{"formula": "HfP₂Zr₃", "sg": "I4mm, no. 107", "case": "on the lattice of HfTi3P2", "xc": "r2SCAN meta-GGA", "resistivity times mean free path, ρλ (along c) [10⁻¹⁶ Ω m²]": 14.45}
{"formula": "Sr4SnP", "sg": "P4/mmm", "xc": "r2SCAN meta-GGA", "resistivity times mean free path, ρλ (along c) [10⁻¹⁶ Ω m²]": 32.79}
{"formula": "Y4AgCd", "sg": "P4/mmm", "case": "on the lattice of Y4AgIn", "xc": "DFT (PBEsol)", "resistivity times mean free path, ρλ (along c) [10⁻¹⁶ Ω m²]": 35.83}
{"formula": "Cu₂Ni₃W", "sg": "P4/mmm, no. 123", "case": "on the lattice of WNi3Zn2", "xc": "r2SCAN meta-GGA", "resistivity times mean free path, ρλ (along c) [10⁻¹⁶ Ω m²]": 9.572}
{"formula": "CdLaMgZn₂", "sg": "I4̄m2, no. 119", "xc": "r2SCAN meta-GGA", "resistivity times mean free path, ρλ (along c) [10⁻¹⁶ Ω m²]": 16.61}
{"formula": "GeTiV", "sg": "I4/mmm, no. 139", "xc": "r2SCAN meta-GGA", "resistivity times mean free path, ρλ (along c) [10⁻¹⁶ Ω m²]": 15.37}